{"formula": "Rb3NaAu2Bi2", "sg": "Pm", "xc": "r2SCAN+rVV10", "hole mass (at 2° from [101]) [m_e]": 1.2, "hole mass (along b) [m_e]": 1.6, "hole mass (at 9° from [10−1]) [m_e]": 3.0}
{"formula": "CaB3O5(OH)", "sg": "Pna21", "xc": "DFT (r2SCAN)", "hole mass (along c) [m_e]": 5.6, "hole mass (along b) [m_e]": 11, "hole mass (along a) [m_e]": 17}
{"formula": "ScHo₃O₆", "sg": "R3̄, #148", "xc": "DFT (r2SCAN)", "hole mass (in the ab plane) [m_e]": 4.5, "hole mass (along c) [m_e]": 11}
{"formula": "MnNbO3", "sg": "P-1", "xc": "r2SCAN+U", "hole mass (at 3° from a) [m_e]": 1.5, "hole mass (at 13° from [01−1]) [m_e]": 3.5, "hole mass (at 7° from [1−1−1]) [m_e]": 22}
{"formula": "VInMg₂O₆", "sg": "R3, #146", "xc": "DFT (r2SCAN)", "hole mass (in the ab plane) [m_e]": 1.6, "hole mass (along c) [m_e]": 6.1}
{"formula": "SrPO₃F", "sg": "P2₁/c, #14", "xc": "DFT (r2SCAN)", "hole mass (at 25° from a) [m_e]": 7.3, "hole mass (along b) [m_e]": 7.4, "hole mass (at 25° from the normal to the ab plane) [m_e]": 19}
{"formula": "RuAuF₆", "sg": "R3̄, #148", "xc": "DFT (r2SCAN)", "hole mass (in the ab plane) [m_e]": 1.3, "hole mass (along c) [m_e]": 1.4}
{"formula": "MgAgK₃Cl₆", "sg": "R3̄m, #166", "xc": "r2SCAN+rVV10", "hole mass (in the ab plane) [m_e]": 22, "hole mass (along c) [m_e]": 5.1}
{"formula": "AuBaSbSe₃", "sg": "P2₁/m, #11", "xc": "r2SCAN+rVV10", "hole mass (along b) [m_e]": 0.40, "hole mass (along a) [m_e]": 3.2}
{"formula": "Rb5InPb8", "sg": "R-3m", "xc": "DFT (r2SCAN)", "hole mass (in the ab plane) [m_e]": 0.14, "hole mass (along c) [m_e]": 7.7}
{"formula": "C₁₆H₈BrClF₃NO", "sg": "P1̄, #2", "xc": "r2SCAN+rVV10", "hole mass (along b) [m_e]": 2.0, "hole mass (at 6° from the normal to the bc plane) [m_e]": 3.6}
{"formula": "Ba8AgBi5", "sg": "I-4", "xc": "r2SCAN+rVV10", "hole mass (in the ab plane) [m_e]": 1.1, "hole mass (along c) [m_e]": 1.9}